{"compound": "Fe2Ni9Sn", "space_group": "P4/mmm, no. 123", "system": "119Sn Mössbauer resonance", "method": "r²SCAN", "δ(Sn) relative to CaSnO3 or SnO2 [mm/s]": 1.38, "tin quadrupole splitting Δ [mm/s]": -0.21, "electric field gradient (EFG) Vzz at tin nuclei [×10²¹ V/m²]": 2.50, "asymmetry parameter of the electric field gradient at Sn": 0.00}
{"compound": "C10H15N9Zn", "space_group": "P-1, no. 2", "method": "r2SCAN+rVV10", "nearest-neighbour C–H distance [Å]": 1.08, "shortest N–N distance [Å]": 1.16, "nearest-neighbour C–N distance [Å]": 1.27, "nearest-neighbour Zn–N distance [Å]": 1.98}
{"compound": "Zr(10-11) grown on InP(110)", "method": "r2SCAN+rVV10", "shortest film–substrate distance [Å]": 2.47, "interfacial dipole energy [eV]": -0.95}
{"compound": "Ca3AlN3", "space_group": "P4/mmm, no. 123", "method": "HSE", "remark": "without LO-TO splitting", "highest phonon wavenumber at q = 0 (without LO–TO splitting) [cm^-1]": 1008}